Computed values

FeNi$_6$Pd (P4/mmm) by r²SCAN -> volume 11.3 Å³/atom